- orthorhombic Rb2AgNbSe4 in Fddd, No. 70: r²SCAN+rVV10 one-dimensional rms displacement of Rb atoms at 0 K 0.059 Å, one-dimensional rms displacement of Ag atoms at 0 K 0.052 Å, one-dimensional rms displacement of Nb atoms at 0 K 0.039 Å, one-dimensional rms displacement of Se atoms at 0 K 0.051 Å
- Ta$_2$FePtSn$_2$ in I$\bar{4}$2d: DFT-r2SCAN one-dimensional rms displacement of Ta atoms at 0 K 0.028 Å, one-dimensional rms displacement of Fe atoms at 0 K 0.036 Å, one-dimensional rms displacement of Pt atoms at 0 K 0.027 Å, one-dimensional rms displacement of Sn atoms at 0 K 0.032 Å
- Na4Ga3Ge3O12(BH4) in P-43n: DFT-r2SCAN one-dimensional rms displacement of Na atoms at 0 K 0.068 Å, one-dimensional rms displacement of Ga atoms at 0 K 0.040 Å, one-dimensional rms displacement of Ge atoms at 0 K 0.038 Å, one-dimensional rms displacement of H atoms at 0 K 0.169 Å, one-dimensional rms displacement of B atoms at 0 K 0.083 Å, one-dimensional rms displacement of O atoms at 0 K 0.062 Å
- Gd5Y3O12 in I212121: DFT-r2SCAN one-dimensional rms displacement of Gd atoms at 0 K 0.030 Å, one-dimensional rms displacement of Y atoms at 0 K 0.034 Å, one-dimensional rms displacement of O atoms at 0 K 0.055 Å
- CsBiSiS4 in P21/c: r²SCAN+rVV10 one-dimensional rms displacement of Cs atoms at 0 K 0.052 Å, one-dimensional rms displacement of Bi atoms at 0 K 0.038 Å, one-dimensional rms displacement of Si atoms at 0 K 0.050 Å, one-dimensional rms displacement of S atoms at 0 K 0.057 Å
- Li$_4$(OH)$_3$Br in P2$_1$/m: DFT-r2SCAN one-dimensional rms displacement of Li atoms at 0 K 0.088 Å, one-dimensional rms displacement of O atoms at 0 K 0.070 Å, one-dimensional rms displacement of H atoms at 0 K 0.151 Å, one-dimensional rms displacement of Br atoms at 0 K 0.055 Å
- CaI$_2$·2H$_2$O in C2/m: r²SCAN+rVV10 one-dimensional rms displacement of Ca atoms at 0 K 0.060 Å, one-dimensional rms displacement of O atoms at 0 K 0.093 Å, one-dimensional rms displacement of H atoms at 0 K 0.178 Å, one-dimensional rms displacement of I atoms at 0 K 0.053 Å
- MgFe$_2$SnO$_6$ in R3: r²SCAN+U one-dimensional rms displacement of Mg atoms at 0 K 0.049 Å, one-dimensional rms displacement of Fe atoms at 0 K 0.038 Å, one-dimensional rms displacement of Sn atoms at 0 K 0.030 Å, one-dimensional rms displacement of O atoms at 0 K 0.052 Å
- LiSrN in P4$_2$/mmc: DFT-r2SCAN one-dimensional rms displacement of Li atoms at 0 K 0.085 Å, one-dimensional rms displacement of Sr atoms at 0 K 0.041 Å, one-dimensional rms displacement of N atoms at 0 K 0.065 Å
- SrInAs in Pnma: r²SCAN+rVV10 one-dimensional rms displacement of Sr atoms at 0 K 0.047 Å, one-dimensional rms displacement of In atoms at 0 K 0.042 Å, one-dimensional rms displacement of As atoms at 0 K 0.047 Å
- Ba2SnTe2S2 in P21/m: r²SCAN+rVV10 one-dimensional rms displacement of Ba atoms at 0 K 0.043 Å, one-dimensional rms displacement of Sn atoms at 0 K 0.040 Å, one-dimensional rms displacement of Te atoms at 0 K 0.047 Å, one-dimensional rms displacement of S atoms at 0 K 0.056 Å
- NaGdSe$_2$ in R$\bar{3}$m: r²SCAN+rVV10 one-dimensional rms displacement of Na atoms at 0 K 0.072 Å, one-dimensional rms displacement of Gd atoms at 0 K 0.035 Å, one-dimensional rms displacement of Se atoms at 0 K 0.043 Å
- La2SiO4(CO3) in P-1: DFT-r2SCAN one-dimensional rms displacement of La atoms at 0 K 0.034 Å, one-dimensional rms displacement of Si atoms at 0 K 0.041 Å, one-dimensional rms displacement of C atoms at 0 K 0.051 Å, one-dimensional rms displacement of O atoms at 0 K 0.060 Å
- Sr$_2$Cu$_2$TeO$_6$Br$_2$ in P2$_1$/c: DFT-r2SCAN one-dimensional rms displacement of Sr atoms at 0 K 0.046 Å, one-dimensional rms displacement of Cu atoms at 0 K 0.041 Å, one-dimensional rms displacement of Te atoms at 0 K 0.030 Å, one-dimensional rms displacement of Br atoms at 0 K 0.052 Å, one-dimensional rms displacement of O atoms at 0 K 0.055 Å
- Heusler Ru$_2$HfSn in Fm$\bar{3}$m: DFT-r2SCAN one-dimensional rms displacement of Ru atoms at 0 K 0.031 Å, one-dimensional rms displacement of Hf atoms at 0 K 0.027 Å, one-dimensional rms displacement of Sn atoms at 0 K 0.031 Å
- SrHf$_4$(PO$_4$)$_6$ in R$\bar{3}$: DFT-r2SCAN one-dimensional rms displacement of Sr atoms at 0 K 0.056 Å, one-dimensional rms displacement of Hf atoms at 0 K 0.029 Å, one-dimensional rms displacement of P atoms at 0 K 0.039 Å, one-dimensional rms displacement of O atoms at 0 K 0.062 Å
- VS (vanadium monosulfide) in P6$_3$/mmc: DFT-r2SCAN one-dimensional rms displacement of V atoms at 0 K 0.043 Å, one-dimensional rms displacement of S atoms at 0 K 0.046 Å
- Ca$_2$BiO$_2$(AsO$_4$) in Cmc2$_1$: DFT-r2SCAN one-dimensional rms displacement of Ca atoms at 0 K 0.050 Å, one-dimensional rms displacement of Bi atoms at 0 K 0.031 Å, one-dimensional rms displacement of As atoms at 0 K 0.037 Å, one-dimensional rms displacement of O atoms at 0 K 0.061 Å
- Pb$_2$(BO$_3$)Br in P321: DFT-r2SCAN one-dimensional rms displacement of Pb atoms at 0 K 0.037 Å, one-dimensional rms displacement of B atoms at 0 K 0.057 Å, one-dimensional rms displacement of O atoms at 0 K 0.065 Å, one-dimensional rms displacement of Br atoms at 0 K 0.060 Å
- AlB2-type BaGa$_2$ in P6/mmm: DFT-r2SCAN one-dimensional rms displacement of Ba atoms at 0 K 0.043 Å, one-dimensional rms displacement of Ga atoms at 0 K 0.048 Å
- tetragonal indium(III) sulfide: DFT-r2SCAN one-dimensional rms displacement of In atoms at 0 K 0.042 Å, one-dimensional rms displacement of S atoms at 0 K 0.052 Å
- zircon-type europium orthovanadate: DFT-r2SCAN one-dimensional rms displacement of Eu atoms at 0 K 0.032 Å, one-dimensional rms displacement of V atoms at 0 K 0.037 Å, one-dimensional rms displacement of O atoms at 0 K 0.062 Å
- Sr$_3$P$_{14}$ in P2$_1$/c: DFT-r2SCAN one-dimensional rms displacement of Sr atoms at 0 K 0.052 Å, one-dimensional rms displacement of P atoms at 0 K 0.057 Å
- HfZrO$_4$ (HZO) in P$\bar{1}$: DFT-r2SCAN one-dimensional rms displacement of Hf atoms at 0 K 0.026 Å, one-dimensional rms displacement of Zr atoms at 0 K 0.031 Å, one-dimensional rms displacement of O atoms at 0 K 0.053 Å
- SnSe$_3$ in P2$_1$/m: r²SCAN+rVV10 one-dimensional rms displacement of Sn atoms at 0 K 0.044 Å, one-dimensional rms displacement of Se atoms at 0 K 0.051 Å
- wurtzite magnesium selenide: r²SCAN+rVV10 one-dimensional rms displacement of Mg atoms at 0 K 0.061 Å, one-dimensional rms displacement of Se atoms at 0 K 0.047 Å
- NaMnAs in P4/nmm: DFT-r2SCAN one-dimensional rms displacement of Na atoms at 0 K 0.073 Å, one-dimensional rms displacement of Mn atoms at 0 K 0.046 Å, one-dimensional rms displacement of As atoms at 0 K 0.043 Å
- Ba$_2$SeS in R$\bar{3}$m: r²SCAN+rVV10 one-dimensional rms displacement of Ba atoms at 0 K 0.040 Å, one-dimensional rms displacement of Se atoms at 0 K 0.046 Å, one-dimensional rms displacement of S atoms at 0 K 0.057 Å
- Y2HfO5 in Pnma: DFT-r2SCAN one-dimensional rms displacement of Y atoms at 0 K 0.038 Å, one-dimensional rms displacement of Hf atoms at 0 K 0.028 Å, one-dimensional rms displacement of O atoms at 0 K 0.058 Å
- Pd$_2$Si (palladium silicide) in Pnma: DFT-r2SCAN one-dimensional rms displacement of Pd atoms at 0 K 0.037 Å, one-dimensional rms displacement of Si atoms at 0 K 0.049 Å
- half-Heusler ErAuSn in F-43m: DFT-r2SCAN one-dimensional rms displacement of Er atoms at 0 K 0.032 Å, one-dimensional rms displacement of Au atoms at 0 K 0.033 Å, one-dimensional rms displacement of Sn atoms at 0 K 0.035 Å
- Ba$_2$YAlO$_5$ in P2$_1$/c: DFT-r2SCAN one-dimensional rms displacement of Ba atoms at 0 K 0.038 Å, one-dimensional rms displacement of Y atoms at 0 K 0.035 Å, one-dimensional rms displacement of Al atoms at 0 K 0.043 Å, one-dimensional rms displacement of O atoms at 0 K 0.063 Å